DFT results

With r²SCAN+rVV10, we obtain for C₁₁H₁₉NO₄ (No. 1) an energy separation between the two highest valence bands of 0.56 eV.